DFT results

- HfNbS4 [P2/m]: rVV10 mean atomic volume 21 Å³/atom
- C8H9NTe [P-1]: rVV10 lowest optical phonon frequency at Γ (imaginary shown as negative) 41.43 cm-1
- triclinic Na<sub>2</sub>Ni(SeO<sub>4</sub>)<sub>2</sub>·2H<sub>2</sub>O [P-1], T/K = 300: r²SCAN+U median mean free path of heat-carrying phonons 13 nm, median group velocity v<sub>g</sub> of the heat carriers 2.7 km s⁻¹
- rock salt stannous selenide [Fm-3m], positive charge carriers (holes): r²SCAN + SOC (remark: The undoped crystal's own electrons and holes change the coefficient by 10 μV/K or more up to 10¹⁸ per cm³ at 300 K, up to 10¹⁹ at 600 K and up to 10²⁰ at 900 K, and the second set's often at heavier doping and lower temperature too. Those values, of which some even have their sign reversed, hang on the gap, and on giving electrons and holes the same relaxation time. r2SCAN usually makes a gap too narrow. HSE06 gives these bands a gap of 0.20 eV) maximum power factor divided by relaxation time at 300 K 31 ×10¹⁰ W/(m K² s), maximum power factor divided by relaxation time at 600 K 86 ×10¹⁰ W/(m K² s), maximum power factor divided by relaxation time at 900 K 150 ×10¹⁰ W/(m K² s)
- orthorhombic WCoP [Pnma], (100) surface plane, W-terminated, with Co beneath: DFT-r2SCAN surface energy per unit area 2.3 J m-2
- orthorhombic Nb<sub>5</sub>Pb [Cmmm]: DFT-r2SCAN mass density 9.851 g cm⁻³, mean nearest-neighbour distance 2.847 Å, a 4.676 Å, unit cell dimension b 13.85 Å, unit cell dimension c 3.497 Å, Pb-site bond length averaged over the 14 nearest neighbours 3.121 Å
- triclinic Al<sub>2</sub>SbAsS<sub>6</sub>Se<sub>2</sub> [P1]: PET-MAD-S 1.6 (machine-learned potential) isotropic shear modulus μ (Hill approximation) 13.34 GPa, VRH Young's modulus 33.00 GPa, Poisson's ratio ν<sub>H</sub> in the Hill approximation 0.236, v<sub>L</sub> (polycrystal) 3.500 km s⁻¹, transverse sound velocity v<sub>t</sub> of the polycrystalline aggregate 2.056 km s⁻¹, elastic Debye temperature θ<sub>D</sub> 228.0 K
- Ag5Al4 [P-1]: DFT-r2SCAN elastic tensor component C<sub>11</sub> 155 GPa, elastic tensor component C<sub>12</sub> 76.0 GPa, elastic tensor component C<sub>13</sub> 74.5 GPa, elastic tensor component C<sub>22</sub> 160 GPa, elastic tensor component C<sub>23</sub> 75.3 GPa, elastic tensor component C<sub>33</sub> 196 GPa